DFT results

As2Te5 (#43)
functional: r2SCAN+rVV10
magnetic moment: 0.00 μB per atom